EuFeOSe (P4/nmm) | r²SCAN | energy above hull: 51 meV/atom | cohesive energy: 4.89 eV/atom | states at Fermi level: 0.90 per eV per atom | unenhanced Sommerfeld coefficient: 8.48 mJ/(mol K²) | density: 7.06 g/cm³
ZrNiAl-type LaPdSn | r²SCAN | energy above hull: 0.0 meV/atom | cohesive energy: 4.75 eV/atom | states at Fermi level: 0.24 per eV per atom | unenhanced Sommerfeld coefficient: 1.74 mJ/(mol K²) | density: 8.38 g/cm³ | formation energy with spin-orbit coupling: -0.984 eV/atom
Mg6PtSn2 (Immm) | r²SCAN | energy above hull: 72 meV/atom | cohesive energy: 2.84 eV/atom | states at Fermi level: 0.42 per eV per atom | unenhanced Sommerfeld coefficient: 8.82 mJ/(mol K²) | density: 4.45 g/cm³ | formation energy with spin-orbit coupling: -0.344 eV/atom
YTaAl (P4/nmm) | r²SCAN | energy above hull: 88 meV/atom | cohesive energy: 5.46 eV/atom | states at Fermi level: 0.49 per eV per atom | unenhanced Sommerfeld coefficient: 3.45 mJ/(mol K²) | density: 7.26 g/cm³ | formation energy with spin-orbit coupling: -0.235 eV/atom
TbCuSi (P63/mmc) | r²SCAN | energy above hull: 0.0 meV/atom | states at Fermi level: 0.39 per eV per atom | unenhanced Sommerfeld coefficient: 2.73 mJ/(mol K²) | density: 7.43 g/cm³
BaPt4Ge (C2/m) | r²SCAN | energy above hull: 101 meV/atom | cohesive energy: 5.36 eV/atom | states at Fermi level: 0.33 per eV per atom | unenhanced Sommerfeld coefficient: 4.68 mJ/(mol K²) | density: 13.62 g/cm³ | formation energy with spin-orbit coupling: -0.548 eV/atom
La3Sb2S (Fddd) | r2SCAN+rVV10 | energy above hull: 32 meV/atom | cohesive energy: 5.36 eV/atom | states at Fermi level: 0.34 per eV per atom | unenhanced Sommerfeld coefficient: 4.80 mJ/(mol K²) | density: 6.08 g/cm³ | formation energy with spin-orbit coupling: -1.806 eV/atom
Rb2NaMnBr6 (Fm-3m) | r2SCAN+U+rVV10 | energy above hull: 49 meV/atom | states at Fermi level: 0.43 per eV per atom | unenhanced Sommerfeld coefficient: 10.1 mJ/(mol K²) | density: 3.92 g/cm³
Au2InSb (R-3m) | r²SCAN | energy above hull: 66 meV/atom | cohesive energy: 3.05 eV/atom | states at Fermi level: 0.44 per eV per atom | unenhanced Sommerfeld coefficient: 4.16 mJ/(mol K²) | density: 11.41 g/cm³ | formation energy with spin-orbit coupling: -0.098 eV/atom
EuMgSi (Pnma) | r²SCAN | energy above hull: 0.0 meV/atom | cohesive energy: 3.37 eV/atom | states at Fermi level: 0.43 per eV per atom | unenhanced Sommerfeld coefficient: 3.06 mJ/(mol K²) | density: 4.76 g/cm³
Ca2Sn2Bi (P4/mbm) | r2SCAN+rVV10 | energy above hull: 64 meV/atom | cohesive energy: 3.43 eV/atom | states at Fermi level: 0.23 per eV per atom | unenhanced Sommerfeld coefficient: 2.75 mJ/(mol K²) | density: 5.86 g/cm³ | formation energy with spin-orbit coupling: -0.646 eV/atom
La6Ru2Ga (C2/m) | r²SCAN | energy above hull: 70 meV/atom | cohesive energy: 4.66 eV/atom | states at Fermi level: 0.95 per eV per atom | unenhanced Sommerfeld coefficient: 20.16 mJ/(mol K²) | density: 7.23 g/cm³
SrMg2RhGa (P4/mmm) | r²SCAN | energy above hull: 61 meV/atom | cohesive energy: 3.10 eV/atom | states at Fermi level: 0.46 per eV per atom | unenhanced Sommerfeld coefficient: 5.35 mJ/(mol K²) | density: 4.28 g/cm³
Eu4P2I3 (P-3m1) | r2SCAN+rVV10 | energy above hull: 0.0 meV/atom | cohesive energy: 4.02 eV/atom | states at Fermi level: 1.32 per eV per atom | unenhanced Sommerfeld coefficient: 27.99 mJ/(mol K²) | density: 5.86 g/cm³ | formation energy with spin-orbit coupling: -1.686 eV/atom
Sr2Ga3Ge4 (Cmce) | r²SCAN | energy above hull: 136 meV/atom | cohesive energy: 3.39 eV/atom | states at Fermi level: 0.32 per eV per atom | unenhanced Sommerfeld coefficient: 6.84 mJ/(mol K²) | density: 5.78 g/cm³
CaTiIr2Si (I-4m2) | r²SCAN | energy above hull: 69 meV/atom | cohesive energy: 6.00 eV/atom | states at Fermi level: 0.66 per eV per atom | unenhanced Sommerfeld coefficient: 7.75 mJ/(mol K²) | density: 9.26 g/cm³ | formation energy with spin-orbit coupling: -0.853 eV/atom
Ca2Pt4CuAl3 (P-4m2) | r²SCAN | energy above hull: 35 meV/atom | cohesive energy: 5.13 eV/atom | states at Fermi level: 0.36 per eV per atom | unenhanced Sommerfeld coefficient: 8.4 mJ/(mol K²) | density: 9.19 g/cm³ | formation energy with spin-orbit coupling: -0.949 eV/atom
SrCa2Mg (P4mm) | r²SCAN | energy above hull: 32 meV/atom | cohesive energy: 1.94 eV/atom | states at Fermi level: 1.05 per eV per atom | unenhanced Sommerfeld coefficient: 9.88 mJ/(mol K²) | density: 1.98 g/cm³
Th5PSe4 (I4/mmm) | r2SCAN+rVV10 | energy above hull: 18 meV/atom | cohesive energy: 6.36 eV/atom | states at Fermi level: 0.64 per eV per atom | unenhanced Sommerfeld coefficient: 15.0 mJ/(mol K²) | density: 9.71 g/cm³ | formation energy with spin-orbit coupling: -1.741 eV/atom
MgPt6Ge (P4/mmm) | r²SCAN | energy above hull: 36 meV/atom | cohesive energy: 5.41 eV/atom | states at Fermi level: 0.64 per eV per atom | unenhanced Sommerfeld coefficient: 12.08 mJ/(mol K²) | density: 17.38 g/cm³ | formation energy with spin-orbit coupling: -0.418 eV/atom
HfNbMn2 (P4/mmm) | r²SCAN | energy above hull: 129 meV/atom | cohesive energy: 4.83 eV/atom | states at Fermi level: 0.52 per eV per atom | unenhanced Sommerfeld coefficient: 4.88 mJ/(mol K²) | density: 9.30 g/cm³ | formation energy with spin-orbit coupling: -0.018 eV/atom
ZnAl4 (R-3m) | r²SCAN | energy above hull: 17 meV/atom | cohesive energy: 3.15 eV/atom | states at Fermi level: 0.34 per eV per atom | unenhanced Sommerfeld coefficient: 4.05 mJ/(mol K²) | density: 3.67 g/cm³
MgHfIr4Zn2 (P4/mmm) | r²SCAN | energy above hull: 54 meV/atom | cohesive energy: 5.49 eV/atom | states at Fermi level: 0.31 per eV per atom | unenhanced Sommerfeld coefficient: 5.92 mJ/(mol K²) | density: 15.54 g/cm³ | formation energy with spin-orbit coupling: -0.534 eV/atom
Hf3Cr2Mn7 (R-3m) | r²SCAN | energy above hull: 118 meV/atom | cohesive energy: 4.08 eV/atom | states at Fermi level: 0.77 per eV per atom | unenhanced Sommerfeld coefficient: 21.6 mJ/(mol K²) | density: 9.17 g/cm³ | formation energy with spin-orbit coupling: -0.028 eV/atom